Simulation summary

compound & space group & method & remark & ΔH$_{mix}$ relative to LiCl (Fm$\bar{3}$m) and LiI (Fm$\bar{3}$m) [meV per atom] \\
\hline
Li$_2$ICl & P4/mmm, no. 123 & r2SCAN meta-GGA & doubtful: the cell and its end members may not have kept one structure & 85.77 \\